tetragonal Au1 C1 Sc1 Y2 (space group P4/mmm, tetragonal)
functional: DFT-r2SCAN
EFG tensor eigenvalue Vzz for C: -0.96 ×10²¹ V/m²
η of the EFG at C: 0.00

tetragonal Au2 In1 Sc1 (space group P4/mmm, tetragonal)
functional: DFT-r2SCAN
EFG tensor eigenvalue Vzz for Sc: 0.27 ×10²¹ V/m²
η of the EFG at Sc: 0.00
Sc quadrupolar coupling magnitude: 1.43 MHz
highest pure quadrupole resonance frequency of scandium: 0.306 MHz
EFG tensor eigenvalue Vzz for In: -13.9 ×10²¹ V/m²
η of the EFG at In: 0.00